Simulation summary

Within DFT (r2SCAN), monoclinic Ta$_4$Hf$_2$C$_5$ (No. 15) is found to have a magnetization M of 0.00 μ_B/atom.

tetragonal MnScAsO (No. 129) (↑↑↓↓) was studied in DFT (r2SCAN), where its magnetization M equals 0.00 μ_B/atom.